Simulation summary

compound & space group & system & functional & remark & result & expt. \\
\hline
B-Ta2O5 & - & tin substitutional on tantalum (Sn_Ta), at the defect's most favorable μ limit & r2SCAN with HSE06 band edges & further charges may be stable & formation energy with Fermi level at valence band top (charge 0) 2.16 eV; formation energy with Fermi level at valence band top (charge -1) 3.09 eV & - \\
Sb3AsS6 & Pmc2_1, orthorhombic & - & r2SCAN+rVV10 & - & elastic constant (C44) 14.7 GPa; elastic constant (C55) 10.2 GPa; elastic constant (C66) 31.1 GPa & - \\
HfCrSi & Pnma, orthorhombic & - & r2SCAN & - & rms displacement along one axis at 0 K (Hf) 0.029 Å; rms displacement along one axis at 0 K (Cr) 0.042 Å; rms displacement along one axis at 0 K (Si) 0.045 Å & - \\
InScSeTe2 & R-3m, rhombohedral & same cell size and shape as BiScSeTe2 & rVV10 & doubtful: differences from other cells or methods may come from unequal k-meshes, smearings or other settings; without LO-TO splitting & highest zone-center phonon 209 cm-1 & - \\
ordered Mg0.625Zn0.375 & I4/mcm, tetragonal & - & r2SCAN & - & states at the Fermi level per eV per atom of its element (Zn 3d) 0.005 & - \\
Zr2Pt2Te3Se5 & Pm, monoclinic & under uniaxial strain of -0.8% in the [010] direction & HSE06 & - & density of states within about 0.4 eV of the Fermi level 0.103 states/eV per atom & - \\
Cs2PdTeS & Imm2, orthorhombic & - & r2SCAN+rVV10 & - & distance to the next valence band 0.15 eV & - \\
C6H10EuN3O11P2 & C2/c, monoclinic & europium-151 Mössbauer spectra & r2SCAN+rVV10 & - & isomer shift against EuF3 (Eu) 1.3 mm/s & - \\
LaAs2 & P21/c & (10-2) surface, ending in As over LaAs, from the bulk band edges & HSE06 & - & surface ionization energy 4.49 eV & - \\
D022 TaAl3 & - & hole transport & HSE06+SOC & - & Seebeck coefficient at 300 K (doping 1e+18 per cm³) -16 μV/K; Seebeck coefficient at 300 K (doping 1e+19 per cm³) -15 μV/K; Seebeck coefficient at 300 K (doping 1e+20 per cm³) -11 μV/K; Seebeck coefficient at 300 K (doping 1e+21 per cm³) 41 μV/K & - \\
monoclinic CsHSO4 & - & - & r2SCAN & - & mean Bader basin volume (Cs) 36.1 Å³; mean Bader basin volume (H) 1.3 Å³; mean Bader basin volume (S) 3.8 Å³; mean Bader basin volume (O) 18.0 Å³ & - \\
rhombohedral KNbO3 & R3m & - & r2SCAN & - & energy above hull 0.0 meV/atom; cohesive energy 5.94 eV/atom; density 4.59 g/cm³ & KNbO3 (rhombic, Amm2): density = 4.64 g/cm³ \\
Ti2Ni2In & P4/mbm & - & LAK & doubtful: it includes the strain energy of another functional's geometry & formation energy -0.33 eV/atom & - \\
ordered GaSb0.125As0.875 & F-43m, cubic & - & r2SCAN & - & largest shear thickness coupling k2 1.0 %; largest clamped film e31f 0.27 C/m²; largest harvesting figure 0.6 GPa & - \\
Ag4PaF10 & I4/m, tetragonal & - & r2SCAN & - & states at the Fermi level per eV per atom of its element (Ag 4d) 2.04; states at the Fermi level per eV per atom of its element (Pa 6d) 0.022; states at the Fermi level per eV per atom of its element (Pa 5f) 0.10; states at the Fermi level per eV per atom of its element (F 2p) 0.30 & - \\
Ta2RhAu & P4/mmm & - & r2SCAN & - & interband ε2 (0.5 eV) 75; interband ε2 (0.75 eV) 46; interband ε2 (1 eV) 34; interband ε2 (1.25 eV) 31; interband ε2 (1.5 eV) 25; interband ε2 (2 eV) 24 & - \\
La3Ir2Zn & Pnma, orthorhombic & - & r2SCAN & - & electrons per atom (filled shells, Zn 3d) 9.9; band centre from the Fermi level (filled shells, Zn 3d) -7.55 eV & - \\
hexagonal NaO (10-10) with a cubic HfPdSn (110) overlayer & - & - & r2SCAN+rVV10 & - & work of separation 4.54 J/m²; shortest distance across 1.94 Å; interface dipole 3.46 eV & - \\
Zr5CrSb2 & I4/mcm, tetragonal & - & r2SCAN & - & sizes of spin moments (with spin-orbit coupling, Cr) 2.82 μB & - \\
HfNbCN & P4/mmm, tetragonal & - & r2SCAN & - & bulk modulus 292 GPa & - \\
Zr5Pb3Se & P6_3/mcm, hexagonal & - & r2SCAN & - & rms displacement along one axis at 298 K (Zr) 0.076 Å; rms displacement along one axis at 298 K (Pb) 0.074 Å; rms displacement along one axis at 298 K (Se) 0.079 Å & - \\
Mn6O & P-31m & -2.25% uniaxial strain along [11-20] & LDA & - & density of states within about 0.2 eV of the Fermi level 1.157 states/eV per atom & - \\
K2GaAlF6 & R-3, rhombohedral & - & r2SCAN shifted to the HSE06 gap & - & refractive index at 589 nm (across c) 1.55; refractive index at 589 nm (along c) 1.56 & - \\
In6Se7 & P2_1/m, monoclinic & bromine substitutional on selenium (Br_Se), on the 2e position, fractional coordinates 0.83, 0.25, 0.97 & HSE06 & further charges may be stable & transition level above valence band (+1/0) 0.31 eV; transition level below conduction band (+1/0) 0.00 eV & - \\